DFT results

Q: What does r2SCAN give for tetragonal Sr<sub>2</sub>GaTaO<sub>6</sub> (strontium gallium tantalate) in P4/mcc, tetragonal?
A: The conventional cell volume (20 atoms) is 246.8 Å³.

Q: What does r2SCAN give for Fe5SnS8 in R-3m?
A: The cell volume (hexagonal axes, Z = 3) is 770.7 Å³ and the volume per atom is 18.35 Å³.